First-principles data

At the r2SCAN level, monoclinic MgAlO(PO4) [No. 14] shows an elastic constant (C46) of 8.3 GPa.
At the r2SCAN level, Pd9Pt2Zn [P4/mmm] shows a calculated band gap of 0.00 eV.
According to r2SCAN, rhombohedral MgCdZn3S5 [No. 160] (+1% biaxial strain in the (0001) plane) has a volume of 21.5 Å³/atom.
At the r2SCAN level, MnFeGe [Pnma] shows a mean Bader basin volume (Mn) of 11.2 Å³, a mean Bader basin volume (Fe) of 11.9 Å³ and a mean Bader basin volume (Ge) of 15.7 Å³.